Calculated properties

r2SCAN meta-GGA gives cubic BiMg2O4 [Fd-3m] a mass per unit volume of 6.21 g/cm3, a formation energy ΔE_cp relative to the most competing phases of 58 meV/atom and a cohesion energy of 4.54 eV atom⁻¹.